| Formula | Method | Result |
|---|---|---|
| orthorhombic Pd2B(110) deposited on tetragonal BaSe3(100) | r²SCAN+rVV10 | minimum distance across the interface d_min 1.98 Å; potential step due to the interface dipole -0.35 eV |
| monoclinic Ta6S(100) deposited on polar orthorhombic ZrO2(110) | r²SCAN+rVV10 | minimum distance across the interface d_min 2.07 Å; potential step due to the interface dipole 1.26 eV |
| orthorhombic CsS(101) deposited on cubic Si(111), coincidence cell 3 | r²SCAN+rVV10 | minimum distance across the interface d_min 2.19 Å |
| I4/mcm Cr5B3(001) on Cmcm InI(010) | r²SCAN+rVV10 | minimum distance across the interface d_min 2.57 Å; potential step due to the interface dipole 0.53 eV |
| cubic Laves phase LuIr2(111) deposited on orthorhombic RuAs2(010) | r²SCAN+rVV10 | minimum distance across the interface d_min 2.48 Å; potential step due to the interface dipole -0.92 eV |
| body-centered cubic Na(110) deposited on monoclinic HfZrO4(001) [ferroelectric hafnia (100)] | r²SCAN+rVV10 | minimum distance across the interface d_min 2.32 Å; potential step due to the interface dipole -0.98 eV |
| orthorhombic Nb2B3(010) deposited on orthorhombic Ca2Ge(100) | r²SCAN+rVV10 | minimum distance across the interface d_min 2.59 Å; potential step due to the interface dipole 2.57 eV |
| P-3m1 Ta2C(0001) on Fm-3m Be2C(111) | r²SCAN+rVV10 | minimum distance across the interface d_min 2.42 Å; potential step due to the interface dipole 1.79 eV |